DFT results

K4PtO4 [C2/m] | r²SCAN | unit cell volume (Z = 2) 336.8 Å³
Bi2RbCsO4 [No. 5] | r²SCAN | unit cell volume 369.8 Å³ | number of formula units Z 2
SiGe5C2 [No. 156] | rev-vdW-DF2 | volume of the conventional unit cell 268.2 Å³ | number of formula units Z 2
SnPbRb2 [No. 15] | r2SCAN+rVV10 | unit-cell volume 1374 Å³ | number of atoms in the cell 32